Simulation summary

r²SCAN run on MgS₈V₄ (#216) finished: 300 K effective density of valence-band states NV = 1.1e+21 per cm³, separation of the two highest valence bands in the VBM spin channel = 0.00 eV, depth of the opposite-spin valence-band top below the VBM = 0.18 eV